HSE06 predicts that CdBeGe2P4 (space group I-4) has a theoretical E_gap of 1.7 eV.

r2SCAN predicts that SnNi8As2 (space group P-1) has an avg. Bader charge (Ni) of -0.01 e, an avg. Bader charge (Sn) of 0.48 e and an avg. Bader charge (As) of -0.20 e.

HSE06 gives NbCoTlSe3 (space group P21/m) a theoretical direct band gap of 0.93 eV.

r2SCAN gives Rh2NiY2 (space group Immm) an ε″ (interband, 0.5 eV) of 56, an ε″ (interband, 0.75 eV) of 40, an ε″ (interband, 1 eV) of 30, an ε″ (interband, 1.25 eV) of 28, an ε″ (interband, 1.5 eV) of 30 and an ε″ (interband, 2 eV) of 24.